First-principles data

Task: estimate the r²SCAN result for MoSi4Ti (space group P21/m, no. 11).
Answer: unit cell volume 171.0 Å³ and number of formula units Z 2

Q: What does r²SCAN give for FeGaLa2O6 (space group R-3, no. 148) (remark: not the ground state)?
A: The unit-cell volume (hexagonal axes) is 359.8 Å³ and the number of formula units Z is 3.

Task: estimate the PBEsol result for Ag3AlIn2Zr6 (space group Cmmm, no. 65).
Answer: cell volume V (24 atoms) 472.9 Å³ and volume per atom 19.70 Å³

Q: What does HSE06 give for AlInS2Se (space group Cmc21, no. 36)?
A: The unit-cell volume is 510.8 Å³ and the number of atoms in the cell is 20.

Q: What does PBE give for C15 HfNi2?
A: The unit cell volume is 331.7 Å³, the number of formula units Z is 8 and the volume per atom is 13.82 Å³.

Task: estimate the rev-vdW-DF2 result for InGaTe2 (space group P3m1).
Answer: cell volume V (12 atoms) 399.5 Å³

Task: estimate the BEEF-vdW result for hexagonal InGaO3 (space group P63/mmc).
Answer: volume of the unit cell 121.0 Å³ and number of formula units Z 2

Task: estimate the HSE06 result for Ba2O6PbW (space group Fm-3m, no. 225).
Answer: unit cell volume (Z = 4) 652.8 Å³

Task: estimate the LDA result for C2Hf3P (space group P-3m1, no. 164).
Answer: unit cell volume 81.73 Å³ and number of formula units Z 1

Task: estimate the r²SCAN result for CsO2Yb (space group R-3m, no. 166).
Answer: volume of the unit cell (hexagonal axes, 12 atoms) 211.9 Å³ and volume per atom 17.66 Å³

Task: estimate the SevenNet-l3i5 (machine-learned potential) result for SnB2TiSe6 (space group R-3).
Answer: unit cell volume (hexagonal axes) 733.7 Å³, number of formula units Z 3 and volume per atom 24.46 Å³

Task: estimate the BEEF-vdW result for BaIr (space group R-3m, no. 166).
Answer: conventional cell volume (hexagonal axes) 461.3 Å³ and number of formula units Z 6

Q: What does PBEsol give for AuCsKSb (space group Ama2, no. 40)?
A: The volume of the unit cell (Z = 4) is 592.1 Å³ and the volume per atom is 37.00 Å³.

Q: What does HSE06 give for InN6Sc2Y3 (space group P2/m, no. 10)?
A: The unit-cell volume is 158.4 Å³, the number of atoms in the cell is 12 and the volume per atom is 13.20 Å³.

Q: What does TM give for Au3Pd (space group Fmmm, no. 69)?
A: The unit cell volume is 263.1 Å³, the number of formula units Z is 4 and the volume per atom is 16.44 Å³.

Task: estimate the r²SCAN result for PdRu4Si5 (space group P4/mmm, no. 123).
Answer: cell volume 126.8 Å³ and number of atoms in the cell 10

Task: estimate the r²SCAN result for YSiS (space group P31m).
Answer: unit cell volume 1407 Å³ and number of formula units Z 21

Task: estimate the PBE result for LuAlO3 (space group R3c).
Answer: unit-cell volume (hexagonal axes, Z = 6) 312.0 Å³

Q: What does r2SCAN+rVV10 give for Cd3Te4 (space group R-3m)?
A: The unit cell volume (hexagonal axes, 21 atoms) is 727.2 Å³.

Task: estimate the PBE result for hexagonal O3W (space group P6/mmm, no. 191).
Answer: conventional cell volume (Z = 3) 180.8 Å³ and volume per atom 15.07 Å³

Q: What does r²SCAN give for hexagonal close-packed Pd?
A: The cell volume V (2 atoms) is 30.06 Å³ and the volume per atom is 15.03 Å³.

Q: What does RPBE give for BaO2SSn (space group P4/mmm, no. 123)?
A: The unit-cell volume is 97.88 Å³, the number of formula units Z is 1 and the volume per atom is 19.58 Å³.

Q: What does PBEsol give for AgCu16Li (space group C2/m, no. 12)?
A: The cell volume is 420.3 Å³ and the number of formula units Z is 2.

Q: What does PBE+D3(BJ) give for NbO4Ta (space group Cm, no. 8)?
A: The cell volume is 148.3 Å³ and the number of formula units Z is 2.